{"formula": "In–Sn–Ga–O glass (15.2 at.% In, 14.8 at.% Sn, 7 at.% Ga and 63 at.% O)", "xc": "r²SCAN+rVV10", "remark": "a learned potential made the glass", "density [g/cm³]": 6.49}
{"formula": "triclinic C10H10ClCrNO3", "sg": "P-1", "xc": "r²SCAN+rVV10", "electrons per atom (filled shells, C 2p)": 2.8, "band centre from the valence band top (filled shells, C 2p) [eV]": -4.45, "electrons per atom (filled shells, O 2p)": 4.6, "band centre from the valence band top (filled shells, O 2p) [eV]": -2.53, "electrons per atom (filled shells, Cl 3p)": 5.4, "band centre from the valence band top (filled shells, Cl 3p) [eV]": -2.36}
{"formula": "monoclinic Bi1 Sb3 Te6", "sg": "Cm", "xc": "r²SCAN + spin-orbit coupling", "remark": "The undoped crystal's own electrons and holes change the coefficient by 10 μV/K or more up to 10¹⁸ per cm³ at 300 K, up to 10¹⁹ at 600 K and up to 10²⁰ at 900 K, and the second set's often at heavier doping and lower temperature too. Those values hang on the gap, and on giving electrons and holes the same relaxation time. r2SCAN usually makes a gap too narrow. HSE06 gives these bands a gap of 0.12 eV", "undoped conductivity over relaxation time (best conducting, 300 K) [×10¹⁸ per Ω m s]": 0.49, "undoped conductivity over relaxation time (best conducting, 600 K) [×10¹⁸ per Ω m s]": 3.8, "undoped conductivity over relaxation time (best conducting, 900 K) [×10¹⁸ per Ω m s]": 8.9, "undoped conductivity over relaxation time (second, 300 K) [×10¹⁸ per Ω m s]": 0.47, "undoped conductivity over relaxation time (second, 600 K) [×10¹⁸ per Ω m s]": 3.7, "undoped conductivity over relaxation time (second, 900 K) [×10¹⁸ per Ω m s]": 8.8}
{"formula": "monoclinic B1 Cu1 F4", "sg": "P21/c", "xc": "r²SCAN", "isochoric specific heat at 298 K [J/(g K)]": 0.711}
{"formula": "ZrSn3O8", "sg": "P2/c", "xc": "r²SCAN", "calculated band gap [eV]": 2.9}
{"formula": "orthorhombic Ge2 Ni1 Tb1", "sg": "Cmcm", "xc": "r²SCAN", "states at the Fermi level [per eV per atom]": 0.39}
{"formula": "tetragonal As1 O5 Ta1", "sg": "P4/n", "case": "holes", "xc": "HSE06 + spin-orbit coupling", "Seebeck coefficient at 600 K (doping 1e+18 per cm³) [μV/K]": 852, "Seebeck coefficient at 600 K (doping 1e+19 per cm³) [μV/K]": 654, "Seebeck coefficient at 600 K (doping 1e+20 per cm³) [μV/K]": 456, "Seebeck coefficient at 600 K (doping 1e+21 per cm³) [μV/K]": 259}
{"formula": "tetragonal Ir1 Ru1 Si2 Sr1", "sg": "I-4m2", "xc": "r²SCAN", "interband ε2 (3 eV)": 12, "interband ε2 (5 eV)": 7.0}
{"formula": "La2Ni3Ir", "sg": "R-3m", "xc": "r²SCAN", "plasma frequency [eV]": 3.45, "rms Fermi velocity [×10⁵ m/s]": 3.27, "resistivity times mean free path [×10⁻¹⁶ Ω m²]": 14.3, "lowest plasma frequency [eV]": 3.42, "highest plasma frequency [eV]": 3.46, "resistivity times mean free path along best axis [×10⁻¹⁶ Ω m²]": 14.1}
{"formula": "MgCd3ZnTe5", "sg": "R3m", "xc": "r²SCAN", "lowest optical phonon at the zone centre (negative if imaginary) [cm⁻¹]": 22.37, "mean lattice thermal conductivity at 300 K [W/(m K)]": 4.237, "lattice thermal conductivity across the c axis at 300 K [W/(m K)]": 4.628, "mean lattice thermal conductivity at 300 K with a single isotope of each element [W/(m K)]": 4.323}
{"formula": "La2Ni4InSi3", "sg": "P-4m2", "xc": "r²SCAN", "colour CIELAB (L*)": 74, "colour CIELAB (a*)": -1, "colour CIELAB (b*)": 7, "colour CIELAB (C*)": 7}
{"formula": "hexagonal Fe1 Ni1 P1", "sg": "P-62m", "xc": "r²SCAN", "elastic constant (C11) [GPa]": 283, "elastic constant (C12) [GPa]": 128, "elastic constant (C13) [GPa]": 119, "elastic constant (C33) [GPa]": 238, "elastic constant (C44) [GPa]": 84.0}